DFT results

PBEsol with spin–orbit coupling gives CuAu3 (Pm-3m) a superconducting temperature at other mu star (0.10) of 0.00 K and a superconducting temperature at other mu star (0.16) of 0.00 K.